Computed values

r2SCAN+U predicts that SrCu3Al2Os2O12 [Pn-3] has a highest magnetic moment on any atom of 1.29 μ_B, a magnetization of 0.18 T and an energetic preference for ferromagnetism over the lowest-lying alternative ordering of -164.3 meV per magnetic atom.
HSE06 hybrid DFT predicts that Si on Y's site next to a vacancy of Y in cubic Y2O3 [Ia-3] (remark: Si_Y–v_Y(+2) can rearrange into a lower defect; the host may rearrange around Si_Y–v_Y(+2); a lower state of Si_Y–v_Y(+2) may be missing; the host may rearrange around Si_Y–v_Y(+1)) has an E(+2/+1) - E_VBM of 0.77 eV and an E_CBM - E(+2/+1) of 4.89 eV.
r2SCAN+rVV10 with HSE06 band edges predicts that a cubic AlAs (100)/chalcopyrite CaGeN2 (001) stack has a valence-band edge of AlAs above that of CaGeN2 of 1.34 eV and a conduction-band edge of AlAs above that of CaGeN2 of -0.69 eV.
r2SCAN+rVV10 predicts that C18H8Mn2O6 [P2_1/c, #14] has a magnetic moment of 0.00 μ_B/atom.